Computed values

formula, symmetry, theory, result
LaGaGe2O7, P21/c, r²SCAN, electron density of states mass 0.39 m_e; effective density of conduction states at 300 K 6.1e+18 per cm³; distance to the next conduction band 1.17 eV; hole mass 3.6 m_e; hole density of states mass 5.2 m_e; effective density of valence states at 300 K 3e+20 per cm³
triclinic KCuAuBr6, P1, r²SCAN+rVV10, electron density of states mass 7.2 m_e; effective density of conduction states at 300 K 4.9e+20 per cm³; distance to the next conduction band of its spin 0.14 eV; hole mass 14 m_e; hole density of states mass 11 m_e; effective density of valence states at 300 K 8.8e+20 per cm³
monoclinic ScGa2Cl5, C2/c, r²SCAN+rVV10, electron density of states mass 3.0 m_e; effective density of conduction states at 300 K 1.3e+20 per cm³; distance to the next conduction band 0.08 eV; hole mass 2.2 m_e; hole density of states mass 4.8 m_e; effective density of valence states at 300 K 2.6e+20 per cm³
monoclinic Ac(SO4)F, C2/m, r²SCAN, electron density of states mass 0.52 m_e; effective density of conduction states at 300 K 9.4e+18 per cm³; distance to the next conduction band 0.79 eV; hole mass 9.1 m_e; hole density of states mass 9.5 m_e; effective density of valence states at 300 K 7.4e+20 per cm³
CmOAt, P4/nmm, r²SCAN+rVV10, electron density of states mass 3.5 m_e; effective density of conduction states at 300 K 1.6e+20 per cm³; distance to the next conduction band of its spin 0.03 eV; hole mass 0.74 m_e; hole density of states mass 5.2 m_e; effective density of valence states at 300 K 3e+20 per cm³
orthorhombic BaSr3Sn2, Pmc21, r²SCAN, electron density of states mass 0.28 m_e; effective density of conduction states at 300 K 3.7e+18 per cm³; distance to the next conduction band 0.64 eV; hole mass 0.41 m_e; hole density of states mass 0.78 m_e; effective density of valence states at 300 K 1.7e+19 per cm³
monoclinic Rb2UBr4F2, C2/m, r²SCAN+U, electron density of states mass 23 m_e; effective density of conduction states at 300 K 2.7e+21 per cm³; distance to the next conduction band of its spin 0.00 eV; distance to the conduction bottom of the other spin 0.63 eV; hole mass 4.6 m_e; hole density of states mass 2.4 m_e
tetragonal Zr2Pd2AlSb, I-42d, r²SCAN, electron density of states mass 1.0 m_e; effective density of conduction states at 300 K 2.6e+19 per cm³; distance to the next conduction band 0.00 eV; hole mass 1.5 m_e; hole density of states mass 7.2 m_e; effective density of valence states at 300 K 4.8e+20 per cm³